Calculated properties

Formula; Theory; Interface separation energy [J m-2]; d_min (film–substrate) [Å]; Dipole-induced potential shift at the interface [eV]
tetragonal InGaAs₂(001) [zincblende (100)]/tetragonal Ga₂AsP(100) [zincblende (110)] junction; r²SCAN+rVV10; 0.86; 2.35; -1.02